Calculated properties

r2SCAN+rVV10 predicts that DyPaS4 in P2/m has a volume of 26.6 Å³/atom.
GGA-PBEsol predicts that Zn<sub>4</sub>Pt<sub>3</sub>Rh in P4/mmm, tetragonal has a volume of 13.7 Å³/atom.
PET-OMAD-S (machine-learned potential) predicts that La2TaVO8 in I-4m2 has a volume of 16.1 Å³/atom.
r2SCAN+rVV10 predicts that ReHgO<sub>3</sub> in P2<sub>1</sub>/m, monoclinic has a volume of 17.6 Å³/atom.